First-principles data

Task: estimate the r2SCAN result for Hg3S2F2 (No. 199).
Answer: band center of the strongest IR absorption 115 cm^-1, IR intensity of the most intense mode 482 km/mol, total infrared absorption intensity 1440 km/mol and highest LO frequency of the IR-active modes 331 cm^-1

Task: estimate the r2SCAN result for Ba4SrAu2O8 (I4/mmm).
Answer: band center of the strongest IR absorption 475 cm^-1, IR intensity of the most intense mode 3267 km/mol, total infrared absorption intensity 7980 km/mol and highest LO frequency of the IR-active modes 563 cm^-1

Q: What does r2SCAN give for Li2GeO3 (lithium metagermanate) (No. 36)?
A: The band center of the strongest IR absorption is 809 cm^-1, the IR intensity of the most intense mode is 442 km/mol, the total infrared absorption intensity is 3004 km/mol and the highest LO frequency of the IR-active modes is 903 cm^-1.

Q: What does r2SCAN give for Nb2Co2AlSb (No. 122)?
A: The band center of the strongest IR absorption is 259 cm^-1, the IR intensity of the most intense mode is 1806 km/mol, the total infrared absorption intensity is 4983 km/mol and the highest LO frequency of the IR-active modes is 350 cm^-1.